First-principles data

compound & functional & remark & valence band offset Ev(PdS2) − Ev(MoTeS) [eV] \\
\hline
2D heterostructure MoTeS/PdS2 & r2SCAN+rVV10 with HSE06 band edges & this method failed a lab check: barrier for holes & -0.0334 \\